Calculated properties

Crystal; Space group; Case; Method; Remark; Result
Pd3 Pt7; C2/m, No. 12; -; r²SCAN+SOC; -; "MAE density 0.44 MJ/m³; spin-only magnetisation 0.19 T"
Au4 Hf1 Y1; P4/mmm, No. 123; -; GGA-PBEsol; -; bulk resistivity at room temperature 16.4 micro-ohm cm
Y2PdPtIn4; Amm2; -; r2SCAN meta-GGA; -; "elastic tensor component C44 33.2 GPa; elastic tensor component C55 54.2 GPa; elastic tensor component C66 77.3 GPa"
Bi3 La2 Sn1 Zn1; P-4m2, No. 115; -; r²SCAN+rVV10; -; worst-axis resistivity scaling figure of merit ρ0 × λ 52.2 ×10⁻¹⁶ Ω m²
ordered Hf0.5Zr0.5RuSb; P-4m2, No. 115; -; GGA-PBEsol; -; wavenumber of the lowest-lying optical phonon at the Brillouin zone centre (negative if imaginary) 92.26 1/cm
ordered SrTe0.25Se0.75; R-3m, No. 166; -; RS-DDH; -; calculated E_gap 2.97 eV
V7Pd; I4/mmm; -; r2SCAN meta-GGA; -; total magnetic moment per atom 0.00 μB/atom
Cr3 Cu2 Hf1 S8; Pmna, No. 53; -; r2SCAN meta-GGA; -; magnetic moment at the Cu site -0.13 μB
PdS (001) (P42/m)/Ge (100) (Fd-3m); -; -; r²SCAN+rVV10 with HSE06 band edges; -; "band offset VBM(film) − VBM(substrate) -0.92 eV; band offset CBM(film) − CBM(substrate) -0.71 eV"
Nb2VWC3; R3m; neutral Nb interstitial, 28-atom cell; HSE06 hybrid DFT; doubtful: a label or description may not fit the structure that was computed; density of states N(E) averaged over approximately EF ± 0.4 eV 0.335 states/eV per atom
C4 Ta3 Zr1; I4/mmm, No. 139; -; r2SCAN meta-GGA; -; E_f -0.78 eV atom⁻¹
Mg4WO5; R-3m; -; r²SCAN+U; -; E_f -2.47 eV atom⁻¹
Au1 Sn2 Sr1 Zn1; I-4m2, No. 119; -; r2SCAN meta-GGA; -; "absolute value of eQV_zz/h at the zinc nucleus 9.64 MHz; highest Zn NQR frequency 2.89 MHz; electric field gradient Vzz at Sn 6.72 ×10²¹ V/m²; EFG asymmetry parameter η at the Sn site 0.48"
Ba1 In5 Pd2; Immm, No. 71; -; r2SCAN meta-GGA; -; E_f -0.59 eV atom⁻¹
B4 H16 Li1 Y1; P-42m, No. 111; CB electrons; HSE06+SOC; -; "thermoelectric power (TEP) at 600 K with doping of 1e+18 per cubic centimetre -737 μV K⁻¹; thermoelectric power (TEP) at 600 K with doping of 1e+19 per cubic centimetre -539 μV K⁻¹; thermoelectric power (TEP) at 600 K with doping of 1e+20 per cubic centimetre -341 μV K⁻¹; thermoelectric power (TEP) at 600 K with doping of 1e+21 per cubic centimetre -147 μV K⁻¹"
Br10 O1 Ta2 Te4; P-1, No. 2; -; r²SCAN+rVV10; -; "elastic tensor component C44 13.2 GPa; elastic tensor component C55 6.1 GPa; elastic tensor component C66 8.7 GPa; elastic tensor component C14 -4.9 GPa; elastic tensor component C15 4.5 GPa; elastic tensor component C16 -6.5 GPa"
Li2TaN2F; Pmmn; -; HSE06 hybrid DFT; -; "calculated minimum direct band gap 2.80 eV; calculated Eg (with SOC) 2.73 eV; calculated smallest direct gap including spin–orbit coupling (SOC) 2.80 eV"
amorphous TiO2-doped HfO2 (12 mol% TiO2); -; -; r²SCAN+rVV10; a learned potential made the glass; "ρ 8.941 g/cm3; Young's modulus 152.602 GPa; average cation coordination 6.374; mean bond distance 2.092 Å; formation energy per atom -3.685 eV atom⁻¹"
Cl2 Ge3 La3; C2/m, No. 12; -; HSE06+SOC; -; "thermopower S (undoped, T = 300 K) -8 μV K⁻¹; thermopower S (undoped, T = 600 K) -16 μV K⁻¹; thermopower S (undoped, T = 900 K) -26 μV K⁻¹"
Cl1 F3 H2 Na6; Cm, No. 8; -; HSE06 hybrid DFT; -; calculated E_gap 4.73 eV
Ag1 Pd4 Sb1; C2/m, No. 12; -; r2SCAN meta-GGA; -; "electric field gradient Vzz at Ag 6.01 ×10²¹ V/m²; EFG asymmetry parameter η at the Ag site 0.54; electric field gradient Vzz at Sb 5.94 ×10²¹ V/m²; EFG asymmetry parameter η at the Sb site 0.27; absolute value of eQV_zz/h at the antimony nucleus 78.1 MHz; highest Sb NQR frequency 23.1 MHz"
As1 Ge3 P2; C2/m, No. 12; -; r²SCAN+SOC; The undoped crystal's own electrons and holes change the coefficient by 10 μV/K or more up to 10¹⁹ per cm³ at 900 K, and the second set's often at heavier doping and lower temperature too. Those values hang on the gap, and on giving electrons and holes the same relaxation time. r2SCAN usually makes a gap too narrow. HSE06 gives these bands a gap of 1.07 eV; "intrinsic S(600 K) along the σ_max axis 421 μV K⁻¹; intrinsic S(900 K) along the σ_max axis 264 μV K⁻¹; S (undoped, second-best conducting axis, 600 K) -249 μV K⁻¹; S (undoped, second-best conducting axis, 900 K) -187 μV K⁻¹; undoped Seebeck coefficient along the third-best conducting direction at 600 K -696 μV K⁻¹; undoped Seebeck coefficient along the third-best conducting direction at 900 K -572 μV K⁻¹"
Ta7Mo5; Cmmm; -; r2SCAN meta-GGA; -; "width of the hyperbolic frequency range 0.00 eV; mean imaginary dielectric constant ε₂ due to interband transitions at wavelengths of 800 to 2500 nm 32"
ordered AgIn0.5Ga0.5O2; Pmma, No. 51; -; r2SCAN meta-GGA; doubtful; "lattice thermal conductivity (κxx + κyy + κzz)/3 at 300 K 11.27 W m⁻¹ K⁻¹; average κL at 300 K (isotopically pure) 11.34 W m⁻¹ K⁻¹"
Nb3 W2; Fmmm, No. 69; -; PET-OMAD-S (machine-learned potential); -; largest normal-mode wavenumber at the simulation cell's Brillouin-zone center 227.7 1/cm
(0001)-oriented N2 S1 Zr2 surface; P-3m1, No. 164; outermost layer half a plane of S, subsurface Zr, from the bulk band edges; HSE06 hybrid DFT; -; valence band maximum below the vacuum level 6.69 eV
Sr2Rh2Ga; Immm; -; r2SCAN meta-GGA; -; "imaginary part of the dielectric constant due to interband transitions at 0.5 eV 37; imaginary part of the dielectric constant due to interband transitions at 0.75 eV 23; imaginary part of the dielectric constant due to interband transitions at 1 eV 19; imaginary part of the dielectric constant due to interband transitions at 1.25 eV 12; imaginary part of the dielectric constant due to interband transitions at 1.5 eV 10; imaginary part of the dielectric constant due to interband transitions at 2 eV 13"
Au4 La1 Pt2; I4/mmm, No. 139; -; r2SCAN meta-GGA; -; total DOS at the Fermi energy calculated with SOC 0.43 per eV per atom
Co1 Rh1 Zr2; Cmcm, No. 63; -; GGA-PBEsol; -; V/N 16.8 Å3/atom
feldspar-type SrGa2Si2O8; -; H in an interstitial position, under the most favorable growth conditions for the defect; r²SCAN with HSE06 band edges; -; defect formation energy E^f for a mid-gap Fermi level 0.47 eV
Ag1 Ba1 F1 Se1; P4/nmm, No. 129; -; HSE06 hybrid DFT; -; "calculated minimum direct band gap 2.27 eV; calculated Eg (with SOC) 2.19 eV"
film of Mo3Mn on a-Al2O3; -; -; r²SCAN with HSE06 band edges; "a learned potential made the glass; doubtful"; EF − Ev at the interface 4.50 eV